DFT results

| Compound | Space group | System | Theory | Lowest optical phonon at the zone centre (negative if imaginary) [cm⁻¹] |
|---|---|---|---|---|
| CdSnSSe | P-6m2 | on the lattice of CdPbSSe | rev-vdW-DF2 | -27.31 |
| NaLa2AgTe4 | P2/m | - | DFT (PBEsol) | -36.86 |
| MgHg₂SSe₂ | P3m1 | - | DFT (PBEsol) | -77.08 |
| Sr₂Mg₃O₅ | Immm | under uniaxial strain of +1.6% in the [001] direction, other dimensions fixed | HISS | -90.16 |